crystal, symmetry, case, functional, remark, result
Ca2CrTiO6, P21/c, -, r2SCAN+U, -, Cr magnetic moment 1.68 μ_B
SnVO(PO4), P-1, "(010) surface, ending in half a plane of O over V, from the bulk band edges", HSE06, -, surface electron affinity 3.58 eV
Nb5Pt3, Cmmm, -, r²SCAN, -, single-crystal elastic constant C11 245 GPa; single-crystal elastic constant C12 208 GPa; single-crystal elastic constant C13 211 GPa; single-crystal elastic constant C22 312 GPa; single-crystal elastic constant C23 146 GPa; single-crystal elastic constant C33 310 GPa
LaAg2BiO2Se2, #99, -, r²SCAN, -, electron effective mass in the ab plane 0.16 m₀; effective mass of electrons along the crystallographic c axis 0.57 m₀
Ti2FePdSb2, #122, -, r²SCAN, -, "mh* (ab plane) 0.80 m₀; m*h,∥c 36 m₀"
HfPd5Ag2, #139, -, r²SCAN, -, computed Eg 0.00 eV
YPt2B, #180, -, r2SCAN + spin-orbit coupling, "The undoped crystal's own electrons and holes change the coefficient by 10 μV/K or more up to 10²¹ per cm³ at 300 K, up to 10²¹ at 600 K and up to 10²¹ at 900 K, and the second set's often at heavier doping and lower temperature too. Those values, of which some even have their sign reversed, hang on the overlap, and on giving electrons and holes the same relaxation time. r2SCAN can close a real gap. HSE06 gives these bands no gap", undoped Seebeck coefficient at room temperature in the density-of-states scattering model -51 μV/K; undoped Seebeck coefficient at 600 K in the density-of-states scattering model -68 μV/K; undoped Seebeck coefficient at 900 K in the density-of-states scattering model -67 μV/K
MgFeCrO4, P4122, at 300 K, r2SCAN+U, -, median mean free path of heat-carrying phonons 200 nm; median group speed of heat-conducting phonon modes 4.4 km/s; median τ of heat-carrying phonons 37 ps
Pd7Cd, #225, +1.2% [110] uniaxial strain, r²SCAN, -, "electronic DOS in a window of about ±0.2 eV centered on the Fermi energy 1.359 states/eV per atom; strain energy 0.838 meV per atom; σ (uniaxial, tension positive) 1.390 GPa"
CaCu2S2, #164, conduction electrons, r2SCAN + spin-orbit coupling, -, "S (300 K, doping 1e+18 cm⁻³) -303 μV/K; S (300 K, doping 1e+19 cm⁻³) -129 μV/K; S (300 K, doping 1e+20 cm⁻³) -36 μV/K"
Ta5W3, P4/mmm, (210) surface, r2SCAN+rVV10, -, surface energy 3.58 J/m^2
Ga2S2Te, I41md, "Ta substituting for Ga, 1 in 16", LDA, -, net magnetic moment of the simulation cell (spin only) 2 μ_B; largest local spin magnetic moment μ_spin 0.980 μ_B
BaSnS3, #63, -, r2SCAN+rVV10, -, number of 5p electrons per barium atom in filled states 6.0; Ba 5p-band center vs. VBM (occupied states) -12.05 eV; number of 5s electrons per tin atom in filled states 1.2; Sn 5s-band center vs. VBM (occupied states) -8.02 eV; number of 5p electrons per tin atom in filled states 2.0; number of 3p electrons per sulfur atom in filled states 4.9
Ca6AuSb2, P-62m, -, r2SCAN+rVV10, -, interband contribution to ε2 at 3 eV 9.6; interband contribution to ε2 at 5 eV 4.9
TiNbIn, P63/mmc, -, r²SCAN, -, magnitude of the Nb quadrupole coupling constant 7.43 MHz; frequency of the uppermost Nb NQR line 1.24 MHz; EFG Vzz (In) 3.47 ×10²¹ V/m²; indium electric field gradient (EFG) asymmetry parameter 0.00; magnitude of the In quadrupole coupling constant 64.7 MHz; frequency of the uppermost In NQR line 10.8 MHz
Cd3Te2Se, #9, -, r²SCAN, -, cell volume per atom 33.0 Å³ per atom
YMn6Sn6, P6/mmm, -, r²SCAN, -, "intraband plasma frequency 3.73 eV; vF,rms 4.09 ×10⁵ m/s; electrical resistivity times electron MFP 17.3 ×10⁻¹⁶ Ω m²; lowest free-carrier plasma energy 3.30 eV; Drude plasma energy (maximum over directions) 3.93 eV; resistivity–mean free path product along the best axis 15.0 ×10⁻¹⁶ Ω m²"
Ti3AlC2, P63/mmc, -, PBEsol, -, electronic DOS in a window of about ±0.4 eV centered on the Fermi energy 0.325 states/eV per atom
La5In2Si, Pbam, -, r²SCAN, -, "intraband plasma frequency 1.93 eV; vF,rms 2.35 ×10⁵ m/s; electrical resistivity times electron MFP 33.5 ×10⁻¹⁶ Ω m²; lowest free-carrier plasma energy 1.49 eV; Drude plasma energy (maximum over directions) 2.54 eV; resistivity–mean free path product along the best axis 19.3 ×10⁻¹⁶ Ω m²"
La(SeO3)2, #15, -, r²SCAN, -, La 5d projected DOS at the Fermi level (states/eV per La atom) 0.013; La 4f projected DOS at the Fermi level (states/eV per La atom) 0.007; Se 4p projected DOS at the Fermi level (states/eV per Se atom) 0.10; O 2p projected DOS at the Fermi level (states/eV per O atom) 0.16
Cu2GeS3(010)/LiC(011) interface, -, -, r2SCAN+rVV10 with HSE06 band edges, -, barrier height for holes going from Cu2GeS3 to LiC 3.03 eV; barrier height for electrons going from LiC to Cu2GeS3 -0.380 eV
Hf3Fe5P4, Pm, -, r²SCAN, -, magnetization M 0.00 μ_B/atom
SrPd2Cu3, #191, "(10-11) surface plane, outermost layer half a plane of Pd, subsurface Cu and, on the other side, outermost layer half a plane of Pd, subsurface SrCu2", r²SCAN, -, surface energy averaged over both terminations 1.34 J/m^2; average isotropic surface stress (positive = tensile) 1.1 N/m
ditungsten nitride, #194, -, r²SCAN, -, Tc using a Morel–Anderson pseudopotential μ* of 0.10 4.8 K; Tc using a Morel–Anderson pseudopotential μ* of 0.16 2.1 K
VPd5Pt5, P1, -, r²SCAN, -, Fermi-level density of states g(EF) in the presence of SOC 1.01 per eV per atom
C8H12CdCl2N6O6, #2, -, r2SCAN+rVV10, -, E above hull 246 meV per atom; cohesion energy 4.47 eV atom⁻¹; ρ_calc 2.15 g/cm³
MgAs2O6, #162, hole transport, r2SCAN + spin-orbit coupling, -, maximum power factor divided by relaxation time at room temperature 32 ×10¹⁰ W/(m K² s); maximum power factor divided by relaxation time at 600 K 43 ×10¹⁰ W/(m K² s); maximum power factor divided by relaxation time at 900 K 47 ×10¹⁰ W/(m K² s)
cotunnite hafnium dioxide, #62, oxygen self-interstitial, r2SCAN with HSE06 band edges, -, zero-phonon energy for hole capture at a centre of charge -2 3.19 eV; classical barrier ΔEb for non-radiative hole capture in the -2 charge state 0.09 eV
Si, -, "He migration by the interstitial mechanism, diamond-cubic, charge 0", RPA+ on r2SCAN's orbitals, -, migration energy for three-dimensional diffusion 0.76 eV
W2O3(PO4)2, Pnma, "N on O's site, site 4c at 0.49 0.25 0.11", r2SCAN with HSE06 band edges, further charges may be stable, zero-phonon energy for hole capture at a centre of charge -1 2.08 eV
BiAsS3, #62, hole transport, HSE06 + spin-orbit coupling, -, "S (600 K, doping 1e+18 cm⁻³) 699 μV/K; S (600 K, doping 1e+19 cm⁻³) 500 μV/K; S (600 K, doping 1e+20 cm⁻³) 303 μV/K; S (600 K, doping 1e+21 cm⁻³) 114 μV/K"
C18H10Cl2N2O, #2, -, r2SCAN+rVV10, -, formation enthalpy 0.04 eV atom⁻¹